DFT results

PbTi₂O₅ (Pmmn, #59), 300 K by r2SCAN meta-GGA → lattice thermal conductivity κ_L in the a direction 4.1 W/(m K), lattice thermal conductivity κ_l in the b direction 3.0 W/(m K), phonon thermal conductivity parallel to c 1.4 W/(m K)
yttrium calcium oxoborate (Cm, #8), 300 K by r2SCAN meta-GGA → lattice thermal conductivity κ_l in the b direction 1.5 W/(m K) [measured: thermal conductivity = 3.01 W/(m K) (single crystal, along Z, 293 K, along dielectric axis Z)]
triclinic magnesium pyroborate, 300 K by r2SCAN meta-GGA → lattice thermal conductivity κ_L in the a direction 12 W/(m K), lattice thermal conductivity κ_l in the b direction 11 W/(m K), phonon thermal conductivity parallel to c 10 W/(m K)
LuOI (P4/nmm), at 600 K by r²SCAN+rVV10 → lattice thermal conductivity 2.4 W/(m K), monoisotopic lattice thermal conductivity 2.4 W/(m K), κ_L at 100 nm grain size 2.0 W/(m K), lattice thermal diffusivity (D_lat) 1.3 mm²/s, volumetric heat capacity at constant volume 1.77 MJ/(m³ K), mode-heat-capacity-weighted average anharmonic linewidth as a percentage of frequency 4.8
Gd2TiO5 (P21/c), at 300 K by r2SCAN meta-GGA → lattice thermal conductivity κ_L in the a direction 2.5 W/(m K), lattice thermal conductivity κ_l in the b direction 3.5 W/(m K), phonon thermal conductivity parallel to c 2.7 W/(m K)
MgFeP₂O₇ (P1̄, #2), 600 K by r²SCAN+U → lattice thermal conductivity κ_L in the a direction 3.5 W/(m K), lattice thermal conductivity κ_l in the b direction 2.3 W/(m K), phonon thermal conductivity parallel to c 2.9 W/(m K)
CdSnSbP (I2₁2₁2₁, #24), 300 K by r²SCAN+rVV10 → lattice thermal conductivity 5.7 W/(m K), monoisotopic lattice thermal conductivity 5.7 W/(m K), κ_L at 100 nm grain size 2.4 W/(m K), lattice thermal diffusivity (D_lat) 4.3 mm²/s, volumetric heat capacity at constant volume 1.32 MJ/(m³ K), mode-heat-capacity-weighted average anharmonic linewidth as a percentage of frequency 1.3
AlF3 (Im-3), at 600 K by r2SCAN meta-GGA → lattice thermal conductivity 8.0 W/(m K), monoisotopic lattice thermal conductivity 8.0 W/(m K), κ_L at 100 nm grain size 7.4 W/(m K), lattice thermal diffusivity (D_lat) 2.3 mm²/s, volumetric heat capacity at constant volume 3.46 MJ/(m³ K), mode-heat-capacity-weighted average anharmonic linewidth as a percentage of frequency 2.9
PdNb₂O₆ (C2/c, #15), 300 K by r2SCAN meta-GGA → lattice thermal conductivity κ_L in the a direction 4.3 W/(m K), lattice thermal conductivity κ_l in the b direction 4.6 W/(m K), phonon thermal conductivity parallel to c 8.7 W/(m K)
erbium oxyfluoride (R3̄m, #166), 600 K by r2SCAN meta-GGA → lattice thermal conductivity 3.3 W/(m K), monoisotopic lattice thermal conductivity 3.3 W/(m K), κ_L at 100 nm grain size 2.8 W/(m K), lattice thermal diffusivity (D_lat) 1.1 mm²/s, volumetric heat capacity at constant volume 3.13 MJ/(m³ K), mode-heat-capacity-weighted average anharmonic linewidth as a percentage of frequency 6.5
Yb3P6O6N8 (P-3), at 300 K by r2SCAN meta-GGA → lattice thermal conductivity κ_L in the a direction 1.8 W/(m K), lattice thermal conductivity κ_l in the b direction 1.8 W/(m K), phonon thermal conductivity parallel to c 0.64 W/(m K)
In₃AlSb₄ (I4̄2m, #121), 600 K by r²SCAN+rVV10 → lattice thermal conductivity κ_L in the a direction 5.0 W/(m K), lattice thermal conductivity κ_l in the b direction 5.0 W/(m K), phonon thermal conductivity parallel to c 4.3 W/(m K)
W₃MoSe₈ (P6̄m2, #187), 600 K by r²SCAN+rVV10 → lattice thermal conductivity κ_L in the a direction 27 W/(m K), lattice thermal conductivity κ_l in the b direction 27 W/(m K), phonon thermal conductivity parallel to c 0.64 W/(m K)
KLaP₂S₆ (P2₁/c, #14), 300 K by r2SCAN meta-GGA → lattice thermal conductivity 1.1 W/(m K), monoisotopic lattice thermal conductivity 1.1 W/(m K), κ_L at 100 nm grain size 0.86 W/(m K), lattice thermal diffusivity (D_lat) 0.77 mm²/s, volumetric heat capacity at constant volume 1.44 MJ/(m³ K), mode-heat-capacity-weighted average anharmonic linewidth as a percentage of frequency 2.5
SrTi(PO₄)₂ (C2/c, #15), 300 K by r2SCAN meta-GGA → lattice thermal conductivity κ_L in the a direction 1.9 W/(m K), lattice thermal conductivity κ_l in the b direction 3.5 W/(m K), phonon thermal conductivity parallel to c 2.5 W/(m K)
Tl2Pt2O7 (Fd-3m), at 300 K by r2SCAN meta-GGA → lattice thermal conductivity 10 W/(m K), monoisotopic lattice thermal conductivity 10 W/(m K), κ_L at 100 nm grain size 5.1 W/(m K), lattice thermal diffusivity (D_lat) 3.9 mm²/s, volumetric heat capacity at constant volume 2.61 MJ/(m³ K), mode-heat-capacity-weighted average anharmonic linewidth as a percentage of frequency 1.0
Sn₃Se₂S₂ (C2/m, #12), 300 K by r²SCAN+rVV10 → lattice thermal conductivity κ_L in the a direction 1.4 W/(m K), lattice thermal conductivity κ_l in the b direction 4.3 W/(m K), phonon thermal conductivity parallel to c 1.0 W/(m K)
CuAlS2 (P-4m2), at 300 K by r2SCAN meta-GGA → lattice thermal conductivity κ_L in the a direction 12 W/(m K), lattice thermal conductivity κ_l in the b direction 12 W/(m K), phonon thermal conductivity parallel to c 8.4 W/(m K)
BaIn₂(P₂O₇)₂ (C2/c, #15), 600 K by r2SCAN meta-GGA → lattice thermal conductivity 0.94 W/(m K), monoisotopic lattice thermal conductivity 0.94 W/(m K), κ_L at 100 nm grain size 0.91 W/(m K), lattice thermal diffusivity (D_lat) 0.35 mm²/s, volumetric heat capacity at constant volume 2.66 MJ/(m³ K), mode-heat-capacity-weighted average anharmonic linewidth as a percentage of frequency 6.9
aluminum monotelluride (P6₃/mmc, #194), 300 K by r²SCAN+rVV10 → lattice thermal conductivity κ_L in the a direction 24 W/(m K), lattice thermal conductivity κ_l in the b direction 24 W/(m K), phonon thermal conductivity parallel to c 1.8 W/(m K)
ZrSi2-type hafnium digermanide, 600 K by r2SCAN meta-GGA (remark: metallic, and in good metals electrons carry most of the heat; by r2SCAN, their part is 28 W/(m K) at 300 K; the lattice part leaves out scattering by electrons, so may be too high) → lattice thermal conductivity κ_L in the a direction 7.0 W/(m K), lattice thermal conductivity κ_l in the b direction 2.5 W/(m K), phonon thermal conductivity parallel to c 8.1 W/(m K)
monoclinic scandium oxyfluoride, 300 K by r2SCAN meta-GGA → lattice thermal conductivity κ_L in the a direction 6.5 W/(m K), lattice thermal conductivity κ_l in the b direction 8.2 W/(m K), phonon thermal conductivity parallel to c 9.2 W/(m K)
MnP2O8 (C2/c), at 600 K by r²SCAN+U → lattice thermal conductivity κ_L in the a direction 6.0 W/(m K), lattice thermal conductivity κ_l in the b direction 3.8 W/(m K), phonon thermal conductivity parallel to c 2.9 W/(m K)
GdPS (Pnma, #62), 300 K by r2SCAN meta-GGA → lattice thermal conductivity 6.3 W/(m K), monoisotopic lattice thermal conductivity 6.4 W/(m K), κ_L at 100 nm grain size 4.2 W/(m K), lattice thermal diffusivity (D_lat) 3.5 mm²/s, volumetric heat capacity at constant volume 1.83 MJ/(m³ K), mode-heat-capacity-weighted average anharmonic linewidth as a percentage of frequency 0.91